Simulation summary

r²SCAN run on rhombohedral Cr2ZnSrO8 in R-3, calculated at 300 K finished: a-axis lattice thermal conductivity = 1.4 W/(m·K), κ_lat (b axis) = 1.4 W/(m·K), lattice thermal conductivity κ_l in the c direction = 1.1 W/(m·K)
r²SCAN run on GaAl3N4 in Cm, at 600 K finished: lattice heat conductivity = 58 W/(m·K), isotopically pure lattice thermal conductivity = 58 W/(m·K), κ_lat (grain size 100 nm) = 26 W/(m·K), lattice heat diffusivity = 17 mm²/s, C_V/V = 3.40 MJ/(m³ K), anharmonic linewidth/frequency (heat-capacity-weighted, %) = 0.64
r²SCAN run on orthorhombic RhIn2S4 in Imma, calculated at 600 K (remark: metallic, and in good metals electrons carry most of the heat; the lattice part leaves out scattering by electrons, so may be too high) finished: lattice heat conductivity = 1.8 W/(m·K), isotopically pure lattice thermal conductivity = 1.8 W/(m·K), κ_lat (grain size 100 nm) = 1.4 W/(m·K), lattice heat diffusivity = 0.96 mm²/s, C_V/V = 1.90 MJ/(m³ K), anharmonic linewidth/frequency (heat-capacity-weighted, %) = 3.9
r²SCAN run on orthorhombic MgB2O4 in Pbcn, calculated at 300 K finished: a-axis lattice thermal conductivity = 3.7 W/(m·K), κ_lat (b axis) = 12 W/(m·K), lattice thermal conductivity κ_l in the c direction = 4.2 W/(m·K)
r²SCAN run on pyrite-type MnS2, calculated at 300 K finished: lattice heat conductivity = 4.7 W/(m·K), isotopically pure lattice thermal conductivity = 4.7 W/(m·K), κ_lat (grain size 100 nm) = 3.2 W/(m·K), lattice heat diffusivity = 2.3 mm²/s, C_V/V = 2.02 MJ/(m³ K), anharmonic linewidth/frequency (heat-capacity-weighted, %) = 2.1